Simulation summary

* InSe2 (space group C2/m): DFT-HSE06 computed lowest direct bandgap 1.20 eV, bandgap calculated with spin–orbit coupling (SOC) 0.87 eV
* Ru(0001) on top of LaAlO₃(101̄4): r2SCAN+rVV10 with HSE06 band edges Φ_Bn 1.78 eV
* ZnInGaSe2S2 (space group P1): DFT-r2SCAN (remark: signs depend on the cell's orientation) e11 coefficient -0.04 C/m2, e12 coefficient -0.02 C/m2, e13 coefficient -0.04 C/m2, e14 coefficient 0.14 C/m2, e15 coefficient -0.08 C/m2, e16 coefficient 0.01 C/m2
* La₃RhAl₃Ge₂ (space group P6̄2m): DFT-r2SCAN mean atomic volume 22.6 Å³ per atom
* Ti₄CoCu₈Al₃ (space group P4/mmm), P = 12 GPa: DFT-HSE06 (remark: doubtful: the cell isn't fully relaxed) density of states within about 0.4 eV of the Fermi energy 0.385 states/eV per atom, spin polarisation near the Fermi level 6.70 %, largest single-site spin moment (m_max) 2.244 μB
* NaPdZr₂F₁₁ (space group C2/m): DFT-r2SCAN m_e* (DOS) 22 mₑ, conduction-band effective DOS at 300 K 2.6e+21 cm⁻³, energy distance to the next-lowest conduction band with the same spin orientation 0.03 eV, density of states effective mass of holes 20 mₑ, N_V (300 K) 2.3e+21 cm⁻³, ΔE to next VB (same spin) 0.06 eV
* Nb2Fe2In (space group P4/mbm): optB88-vdW density of states within about 0.2 eV of the Fermi energy 0.834 states/eV per atom
* Ag2Cr3Hf4Si3O24 (space group P1): DFT-r2SCAN net magnetic moment μ 0.00 μB/atom
* Ba₂GeSe₂S₂ (space group P2₁/m): r2SCAN+SOC valence-band spin splitting Δ_v 0.00 meV, α (VB spin splitting) 0.00 eV Å, conduction-band spin splitting 0.00 meV, spin-splitting parameter α of the conduction band 0.00 eV Å
* (1 2 3)-oriented Tb₃Au₃Ga₈ surface (space group Immm): DFT-r2SCAN work function φ 4.23 eV
* gamma2-Cr₅Al₈: DFT-r2SCAN Fermi-level density of states 0.28 per eV per atom
* NiSnF₆ (space group R3̄), P = 2.5 GPa: DFT-r2SCAN lowest q = 0 optical phonon frequency ν_opt (minus sign if imaginary) 158.1 cm-1
* Sr₄GaP₄ (space group P4₂/nmc): DFT-HSE06 computed energy band gap 0.00 eV
* LaYGe₂ (space group Amm2): DFT-r2SCAN La 5d orbital occupancy per atom 2.3, centre of gravity of the occupied La 5d states with respect to the Fermi energy -2.14 eV, La 4f orbital occupancy per atom 0.1, centre of gravity of the occupied La 4f states with respect to the Fermi energy -1.77 eV, Y 4d orbital occupancy per atom 2.0, centre of gravity of the occupied Y 4d states with respect to the Fermi energy -1.91 eV
* Fd3̄m YRh₂(110)/P2₁/m ZrSe₃(001): r2SCAN+rVV10 with HSE06 band edges (remark: this method failed a lab check: a barrier's change between two metals on one substrate) Φ_Bn 0.0313 eV, Φ_Bp 0.915 eV
* Y₅Ru₂In (space group I4/mcm): DFT-r2SCAN stiffness matrix element C11 96.4 GPa, stiffness matrix element C12 63.6 GPa, stiffness matrix element C13 45.8 GPa, stiffness matrix element C33 64.4 GPa, stiffness matrix element C44 29.9 GPa, stiffness matrix element C66 31.5 GPa
* Hf5CrSb2 (space group I4/mcm): DFT-r2SCAN mean atomic volume 20.8 Å³ per atom
* In(SeH)Se (space group Pc): r2SCAN+rVV10 shortest H–Se distance 1.48 angstrom, shortest In–Se distance 2.53 angstrom
* P2₁/c Ba₂Bi₂O₅(100) on Pmn2₁ Cu₂MgSiS₄(010): r2SCAN+rVV10 with HSE06 band edges E_v(Ba₂Bi₂O₅) - E_v(Cu₂MgSiS₄) -1.95 eV, E_c(Ba₂Bi₂O₅) - E_c(Cu₂MgSiS₄) -2.33 eV
* Sc₂Mn₃RhSi₄ (space group P4̄m2): DFT-r2SCAN mean atomic volume 15.0 Å³ per atom
* Mo₂B deposited on AlN(0001̄): DFT-r2SCAN interfacial energy 2.98 J/m2
* Pnma GeS(001) with a P3̄m1 La₂O₂Se(0001) overlayer: r2SCAN+rVV10 work per unit area to separate the interface into two free surfaces 0.57 J/m2, shortest nearest-neighbor distance across the interface 1.86 angstrom, dipole-induced potential shift at the interface -1.50 eV
* Ba₂YbSbO₆ (space group Fm3̄m): DFT-r2SCAN ρ 7.51 g/cm³, energy relative to the most stable decomposition products -120 meV per atom, atomisation energy per atom 5.42 eV/atom
* MgNiCuZn (space group F-43m), at 7.5 GPa: PET-OMat-S (machine-learned potential) mean atomic volume 12.6 Å³ per atom